Simulation summary

Formula & Symmetry & Functional & Result \\
\hline
Nb3In intermetallic & Pm-3n, #223 & DFT-PBEsol & unit cell volume (Z = 2) 145.7 Å³ \\
tetragonal perovskite strontium zirconium trioxide & - & BLYP & volume of the unit cell (Z = 4) 293.9 Å³; volume per atom 14.70 Å³ \\
Ga3Sb2N & Cc & DFT-PBEsol & unit cell volume 508.2 Å³; number of atoms in the cell 24; volume per atom 21.18 Å³ \\
K3ZnF6 (potassium zinc fluoride) & P-1, #2 & SOGGA & conventional cell volume (Z = 1) 163.8 Å³ \\